Simulation summary

Ag3Pt on amorphous SiO2; r2SCAN with HSE06 band edges (remark: a learned potential made the glass; doubtful); Schottky barrier to the valence band: 5.247 eV
largely disordered Zr3Ir/a-HfO2, with 7 O/nm² at the interface; r2SCAN with HSE06 band edges (remark: a learned potential made the glass; doubtful); Schottky barrier to the valence band: 4.435 eV
tantalum disilicide/CdZnTe2(110) Schottky junction; r2SCAN with HSE06 band edges (remark: this method failed a lab check: a barrier's change between two contacts on one III–V crystal; this method failed a lab check: a barrier's change between two nitrides or other such compounds on Si or Ge); Schottky barrier to the valence band: 1.11 eV
crystalline Hf3NbN4/a-HfSiO4; r2SCAN with HSE06 band edges (remark: a learned potential made the glass; doubtful); Schottky barrier to the valence band: 3.878 eV
P4_2/mnm chromium dioxide (100)/P4/nmm Bi2OS2(001) contact; r2SCAN+rVV10 with HSE06 band edges (remark: this method failed a lab check: a barrier's change between two metals on one substrate); Schottky barrier to the valence band: 0.0833 eV
crystalline MoPt/a-ZrO2, with 4.5 O/nm² at the interface; r2SCAN with HSE06 band edges (remark: a learned potential made the glass; doubtful); Schottky barrier to the valence band: 2.981 eV
crystalline HfAlN2/a-ZrO2, with 4.5 O/nm² at the interface; r2SCAN with HSE06 band edges (remark: a learned potential made the glass; doubtful); Schottky barrier to the valence band: 4.32 eV
largely disordered Tl3Mo/a-HfO2, with 2 O/nm² at the interface; r2SCAN with HSE06 band edges (remark: a learned potential made the glass; doubtful); Schottky barrier to the valence band: 3.751 eV